DFT results

Crystal	Space group	Method	Result
Hf4AlSn	I422	r2SCAN	unsigned quadrupole coupling constant (QCC) of Al 9.38 MHz; highest pure quadrupole resonance frequency of aluminum 2.81 MHz; principal component of the electric field gradient at the tin site 8.60 ×10²¹ V/m²; EFG asymmetry parameter η at the Sn site 0.00
SrCaAu4In2	R-3m	r2SCAN	unsigned quadrupole coupling constant (QCC) of Ca 0.751 MHz; highest pure quadrupole resonance frequency of calcium 0.161 MHz; principal component of the electric field gradient at the indium site 14.3 ×10²¹ V/m²; EFG asymmetry parameter η at the In site 0.00; unsigned quadrupole coupling constant (QCC) of In 267 MHz; highest pure quadrupole resonance frequency of indium 44.4 MHz
NaGaH4	Cmcm	r2SCAN	unsigned quadrupole coupling constant (QCC) of Ga 5.99 MHz; highest pure quadrupole resonance frequency of gallium 3.29 MHz
NiMnVS4	Imma	r2SCAN	unsigned quadrupole coupling constant (QCC) of Mn 7.58 MHz; highest pure quadrupole resonance frequency of manganese 2.22 MHz; principal component of the electric field gradient at the vanadium site -3.45 ×10²¹ V/m²; EFG asymmetry parameter η at the V site 0.64; unsigned quadrupole coupling constant (QCC) of V 4.33 MHz; highest pure quadrupole resonance frequency of vanadium 0.888 MHz
C5H9NO3S	P-1	r²SCAN+rVV10	unsigned quadrupole coupling constant (QCC) of S 38.1 MHz; highest pure quadrupole resonance frequency of sulfur 21.1 MHz
CuMgO2	I41/amd	r²SCAN+U	unsigned quadrupole coupling constant (QCC) of Mg 9.31 MHz; highest pure quadrupole resonance frequency of magnesium 2.79 MHz; principal component of the electric field gradient at the oxygen site 9.47 ×10²¹ V/m²; EFG asymmetry parameter η at the O site 0.23; unsigned quadrupole coupling constant (QCC) of O 5.86 MHz; highest pure quadrupole resonance frequency of oxygen 1.74 MHz
CaLaMgAg	P4mm	r2SCAN	unsigned quadrupole coupling constant (QCC) of La 0.706 MHz; highest pure quadrupole resonance frequency of lanthanum 0.151 MHz; principal component of the electric field gradient at the magnesium site 0.40 ×10²¹ V/m²; EFG asymmetry parameter η at the Mg site 0.00; unsigned quadrupole coupling constant (QCC) of Mg 1.94 MHz; highest pure quadrupole resonance frequency of magnesium 0.581 MHz
LaMgPd2In4	Amm2	r2SCAN	unsigned quadrupole coupling constant (QCC) of Mg 6.10 MHz; highest pure quadrupole resonance frequency of magnesium 1.71 MHz
Rb2MnFeH6	P-3m1	r2SCAN	unsigned quadrupole coupling constant (QCC) of Mn 107 MHz; highest pure quadrupole resonance frequency of manganese 32.2 MHz; principal component of the electric field gradient at the iron site 1.05 ×10²¹ V/m²; EFG asymmetry parameter η at the Fe site 0.00; principal component of the electric field gradient at the hydrogen site 0.71 ×10²¹ V/m²; EFG asymmetry parameter η at the H site 0.58
CaMgCuAl	C2/m	r2SCAN	unsigned quadrupole coupling constant (QCC) of Mg 4.94 MHz; highest pure quadrupole resonance frequency of magnesium 1.47 MHz; principal component of the electric field gradient at the copper site 1.69 ×10²¹ V/m²; EFG asymmetry parameter η at the Cu site 0.02; unsigned quadrupole coupling constant (QCC) of Cu 9.01 MHz; highest pure quadrupole resonance frequency of copper 4.50 MHz
Cs2RbCu2F7	I4/mmm	r²SCAN+U	unsigned quadrupole coupling constant (QCC) of Rb 1.05 MHz; highest pure quadrupole resonance frequency of rubidium 0.527 MHz; principal component of the electric field gradient at the copper site 28.6 ×10²¹ V/m²; EFG asymmetry parameter η at the Cu site 0.00; unsigned quadrupole coupling constant (QCC) of Cu 152 MHz; highest pure quadrupole resonance frequency of copper 76.0 MHz
Ba2CaSe3	P-3m1	r²SCAN+rVV10	unsigned quadrupole coupling constant (QCC) of Ca 0.780 MHz; highest pure quadrupole resonance frequency of calcium 0.167 MHz
CeTcAsN	P4/nmm	r2SCAN	unsigned quadrupole coupling constant (QCC) of As 29.8 MHz; highest pure quadrupole resonance frequency of arsenic 14.9 MHz; principal component of the electric field gradient at the nitrogen site 0.57 ×10²¹ V/m²; EFG asymmetry parameter η at the N site 0.00; unsigned quadrupole coupling constant (QCC) of N 0.281 MHz; highest pure quadrupole resonance frequency of nitrogen 0.211 MHz
CsMnPO4	Pna21	r²SCAN+U	unsigned quadrupole coupling constant (QCC) of Mn 10.0 MHz; highest pure quadrupole resonance frequency of manganese 3.00 MHz; principal component of the electric field gradient at the phosphorus site 0.27 ×10²¹ V/m²; EFG asymmetry parameter η at the P site 0.42
FrPtAtO6	P312	r2SCAN	unsigned quadrupole coupling constant (QCC) of O 9.17 MHz; highest pure quadrupole resonance frequency of oxygen 2.59 MHz
CaScRh	P4/nmm	r2SCAN	unsigned quadrupole coupling constant (QCC) of Sc 4.13 MHz; highest pure quadrupole resonance frequency of scandium 0.886 MHz
KVH2Cl8	P-1	r²SCAN+rVV10	unsigned quadrupole coupling constant (QCC) of V 1.52 MHz; highest pure quadrupole resonance frequency of vanadium 0.320 MHz; principal component of the electric field gradient at the hydrogen site 2.14 ×10²¹ V/m²; EFG asymmetry parameter η at the H site 0.02; unsigned quadrupole coupling constant (QCC) of H 0.148 MHz; highest pure quadrupole resonance frequency of hydrogen 0.112 MHz
ordered Hf0.5Zr0.5Cu	P4/mmm	r2SCAN	unsigned quadrupole coupling constant (QCC) of Zr 9.09 MHz; highest pure quadrupole resonance frequency of zirconium 2.73 MHz; principal component of the electric field gradient at the copper site -0.78 ×10²¹ V/m²; EFG asymmetry parameter η at the Cu site 0.00; unsigned quadrupole coupling constant (QCC) of Cu 4.15 MHz; highest pure quadrupole resonance frequency of copper 2.07 MHz
Y3BiS2	P-3m1	r2SCAN	unsigned quadrupole coupling constant (QCC) of S 2.13 MHz; highest pure quadrupole resonance frequency of sulfur 1.07 MHz
HgNiO2	R-3m	r²SCAN+U	unsigned quadrupole coupling constant (QCC) of O 7.55 MHz; highest pure quadrupole resonance frequency of oxygen 2.26 MHz
BeInVF6	P1	r²SCAN+U+rVV10	unsigned quadrupole coupling constant (QCC) of In 159 MHz; highest pure quadrupole resonance frequency of indium 26.2 MHz; principal component of the electric field gradient at the vanadium site -7.23 ×10²¹ V/m²; EFG asymmetry parameter η at the V site 0.29; unsigned quadrupole coupling constant (QCC) of V 9.09 MHz; highest pure quadrupole resonance frequency of vanadium 1.93 MHz
LaPdScSe3	P21/m	r2SCAN	unsigned quadrupole coupling constant (QCC) of Sc 4.79 MHz; highest pure quadrupole resonance frequency of scandium 0.925 MHz
SrZrRh	P4/nmm	r2SCAN	unsigned quadrupole coupling constant (QCC) of Zr 27.9 MHz; highest pure quadrupole resonance frequency of zirconium 8.36 MHz; principal component of the electric field gradient at the rhodium site -4.14 ×10²¹ V/m²; EFG asymmetry parameter η at the Rh site 0.00
V3Ru2Ga2	R-3m	r2SCAN	unsigned quadrupole coupling constant (QCC) of Ga 14.0 MHz; highest pure quadrupole resonance frequency of gallium 6.99 MHz